Simulation summary

compound	symmetry	system	theory	remark	result	measured
MnCr₂Se₄	C2/m	-	r²SCAN	-	total magnetic moment per atom 0.0 μ_B/atom	-
La₂ScSi₂	Immm	-	r²SCAN	-	largest sphere-integrated spin magnetic moment 0.31 μ_B	-
spinel CdIn2O4	Fd-3m	-	LAK	-	computed direct gap Eg,dir 1.860 eV	-
Ti₉SnO₂₀	C2/m	valence-band holes	HSE06+SOC	-	thermopower S with 1e+18 carriers/cm³ at 300 K 576 μV/K; thermopower S with 1e+19 carriers/cm³ at 300 K 378 μV/K; thermopower S with 1e+20 carriers/cm³ at 300 K 188 μV/K; thermopower S with 1e+21 carriers/cm³ at 300 K 52 μV/K	-
K₃Ti(O₂)₂F₃	Cmcm	-	r²SCAN	-	formation energy relative to the convex hull 68 meV/atom; atomisation energy per atom 4.39 eV/atom; ρ_calc 2.81 g cm⁻³	-
PbSn₂ZnTe₄	P4mm	at 4 GPa	PBEsol	-	electronic density of states near the Fermi level (within about 0.2 eV) 0.241 states/eV per atom	-
SrAl₄Te₇	Pmn2₁	-	r2SCAN+rVV10 shifted to the HSE06 gap	-	static index of refraction (electronic only) 2.59; ε∞ 6.73; n at 589 nm 2.83; long-wavelength birefringence 0.082; double refraction for 589 nm light 0.110; energy at which direct absorption first reaches 1 per micrometre 2.82 eV	-
KNaNdTaO₅	P4/nmm	-	r²SCAN	-	root mean square atomic displacement (Ta, ∥ c, 298 K) 0.066 Å; square root of the mean-square displacement (MSD) of Ta along an axis normal to c at 298 K 0.069 Å; root mean square atomic displacement (O, ∥ c, 298 K) 0.110 Å; square root of the mean-square displacement (MSD) of O along an axis normal to c at 298 K 0.091 Å	-
La₅Mo₂O₁₂	P1	at 300 K	r2SCAN+U	-	intragrain lattice thermal conductivity along a for a grain size of 100 nm 2.9 W/(m K); grain-interior phonon thermal conductivity parallel to b at 100 nm grain size 3.1 W/(m K); intragrain lattice thermal conductivity along c for a grain size of 100 nm 2.4 W/(m K)	-
MgSb₂	I4₁22	temperature: 300, bands: hse06, carriers: holes, doping: 19	AMSET without the carriers' screening of phonons (r2SCAN's bands fitted to HSE06's, with spin-orbit coupling)	-	p-type carrier mobility at 300 K computed with AMSET 224 cm²/Vs; μh (AMSET, 300 K, second-best axis) 229 cm²/Vs; fraction of hole scattering due to polar phonons in the pure crystal at 300 K 94 %; intrinsic hole–polar-phonon scattering rate at 300 K 22.1 per ps; hole drift mobility μ computed using AMSET at a carrier density of 10¹⁹ cm⁻³ and 300 K 147 cm²/Vs; AMSET electrical conductivity at 300 K for a hole concentration of 10¹⁹ cm⁻³ 235 S/cm	-
α-MoGe₂(001) on top of zinc-blende aluminum antimonide (110)	-	-	r2SCAN+rVV10 with HSE06 band edges	this method failed a lab check: a barrier's change between two metals on one substrate	electron Schottky barrier 0.83 eV; hole Schottky barrier 0.72 eV	-
ZrTi2Pd8	C2/m	-	r²SCAN	-	absorption cross section per unit volume of a small sphere in water from 400 to 700 nm 9.8 μm²/μm³; absorption cross section per unit volume of a small sphere in water from 700 to 1350 nm 4.7 μm²/μm³	-
MgCdZnHgTe₄	Pmm2	-	SCAN+rVV10	-	formation energy -0.5 eV/atom	-
NbW₅	C2/m	-	HSE06	-	atomic volume 16 Å3/atom	-
Ca₂PdSn₂	C2/m	-	r²SCAN	-	shortest Pd–Sn bond length 2.67 Å; shortest Ca–Sn bond length 3.23 Å	-
CsEuInTe₃	Cmcm	-	r2SCAN+rVV10	-	total magnetic moment per atom 0.0 μ_B/atom	-
BaSr₂IrO₅	Immm	-	LDA	-	R(58.4 nm) from TDDFT 9.8 %; R(30.4 nm) from TDDFT 1.87 %; 1/α at 58.4 nm (TDDFT) 6.8 nm; 1/α at 30.4 nm (TDDFT) 17.7 nm	-
MgHfIr₂	Fm3̄m	on the lattice of MgTiIr2	HSE06	-	computed E_gap 0.0 eV	-
silicon(100) with a vanadium dihydride overlayer	-	-	r2SCAN with HSE06 band edges	this method failed its lab check	electron Schottky barrier 0.43 eV; hole Schottky barrier 0.69 eV	-
Ba₄SrMo₃O₁₂	Immm	-	r2SCAN+U shifted to the HSE06 gap	-	RI at 589 nm (along a) 2.16; refractive index n along [010] at λ = 589 nm 2.28; refractive index at 589 nm for light polarized along c 2.70	-
distorted-rutile NbO₂	I4₁/a	-	r2SCANh	-	shear modulus (isotropic average) 97.7 GPa; aggregate Young's modulus 259 GPa; isotropic Poisson's ratio 0.324; elastic stiffness constant C11 427 GPa; elastic stiffness constant C12 114 GPa; elastic stiffness constant C13 179 GPa	shear modulus = 97.7 GPa (tetragonal, 298 K, Hill average from single-crystal constants, ultrasonic pulse), Poisson's ratio = 0.318 (tetragonal, 298 K, Hill average from single-crystal constants, ultrasonic pulse), C11 = 433 GPa (low-temperature phase (distorted rutile), single crystal, low temperature), C12 = 93 GPa (low-temperature phase (distorted rutile), at low temperature), C13 = 171 GPa (low-temperature phase (distorted rutile), at low temperature)
BaMgF₄	Cmcm	-	r²SCAN	-	C44 19.6 GPa; C55 57.5 GPa; C66 29.2 GPa	-
Ti₃TaSn₂C₂	P3m1	-	r²SCAN	-	formation energy -0.7 eV/atom	-
HfZrRh	P4/mmm	-	r²SCAN	-	imaginary part of the interband dielectric function at 3 eV 17; imaginary part of the interband dielectric function at 5 eV 9.2	-